Simulation summary

Task: estimate the HSE06 hybrid DFT result for Ga<sub>2</sub>S<sub>3</sub> (P6<sub>3</sub>cm).
Answer: calculated band gap 3.55 eV
Experimentally, Ga2S3 (Cc) has a band gap of 3.4 eV.

Q: What does r2SCAN+rVV10 give for Hg<sub>2</sub>BeTe<sub>3</sub> (Cmc2<sub>1</sub>)?
A: The calculated band gap is 0.79 eV.